Q: What does r2SCANh give for LiMgP in P42/mmc, No. 131?
A: The total magnetic moment is 0.00 μB/formula unit.

Q: What does PBE+D3 give for CeRu2Si2 in I4/mmm, No. 139 (remark: in its own antiferromagnetic order)?
A: The total magnetic moment is 0.00 μB/formula unit.

Task: estimate the PBE result for HfZn2Ga2 in Cmmm, No. 65.
Answer: total magnetic moment 0.00 μB/formula unit

Task: estimate the r²SCAN result for Na4Ge2Te5 in P-1, No. 2.
Answer: total magnetic moment 0.00 μB/formula unit

Q: What does r²SCAN give for Li4CaP2 in R-3m?
A: The total magnetic moment is 0.00 μB/formula unit.

Q: What does r²SCAN give for ScB6 (scandium hexaboride) in Pm-3m, No. 221?
A: The total magnetic moment is 0.00 μB/formula unit.

Task: estimate the PBE result for famatinite-type Cu3SbSe4.
Answer: total magnetic moment 0.00 μB/formula unit

Task: estimate the r²SCAN result for Nb6NiGa in Pm-3, No. 200.
Answer: total magnetic moment 1.85 μB/formula unit

Task: estimate the PBEsol result for fct iron platinum.
Answer: total magnetic moment 3.29 μB/formula unit

Task: estimate the PBEsol+SOC result for FeCo4Ni8 in C2/m, No. 12.
Answer: total magnetic moment 14.17 μB/formula unit

Q: What does r2SCAN+U+rVV10 give for Sr2CuO2Br2 in I4/mmm, No. 139?
A: The total magnetic moment is 0.00 μB/formula unit.

Q: What does r²SCAN give for Mn2Co4SiGe in P4/mmm, No. 123?
A: The total magnetic moment is 10.01 μB/formula unit.

Q: What does r²SCAN give for Mg2TaN3 in Cmc21, No. 36?
A: The total magnetic moment is 0.00 μB/formula unit.

Q: What does r²SCAN give for In2O(PO4) in P-1, No. 2?
A: The total magnetic moment is 0.00 μB/formula unit.

Q: What does PBE give for Rb2LuBr4Cl in Cmcm, No. 63?
A: The total magnetic moment is 0.00 μB/formula unit.

Task: estimate the LDA result for WTi2VO8 in Pm (remark: another spin order may be lower).
Answer: total magnetic moment 1.87 μB/formula unit

Q: What does r²SCAN give for PdBeH in P4/mmm, No. 123?
A: The total magnetic moment is 0.00 μB/formula unit.

Task: estimate the RPBE result for ReRu in Pm-3m (remark: another spin order may be lower).
Answer: total magnetic moment 0.53 μB/formula unit

Q: What does rev-vdW-DF2 give for BiSn5Se6 in C2/m, No. 12?
A: The total magnetic moment is 0.00 μB/formula unit.

Q: What does r²SCAN give for HfTi2NbGe in I4/mmm, No. 139?
A: The total magnetic moment is 1.67 μB/formula unit.

Q: What does r2SCAN+U+rVV10 give for β-titanium tribromide in P63/mcm, No. 193?
A: The total magnetic moment is 0.00 μB/formula unit.

Q: What does PBEsol give for Co2Ag in I4/mmm, No. 139 (remark: another spin order may be lower)?
A: The total magnetic moment is 3.21 μB/formula unit.

Task: estimate the r²SCAN result for EuHPO4 in P21/c, No. 14.
Answer: total magnetic moment 7.0 μB/formula unit

Q: What does r²SCAN give for V3Ga (vanadium-gallium) in Cmcm, No. 63?
A: The total magnetic moment is 0.00 μB/formula unit.